crystal; symmetry; method; result
TiW; Pm-3m; DFT-PBE; unit cell volume (Z = 1) 32.10 Å³
ordered RuGe0.2Si0.8; R-3m; DFT-PBEsol; "unit cell volume (hexagonal axes) 376.6 Å³; number of atoms in the cell 30; volume per atom 12.55 Å³"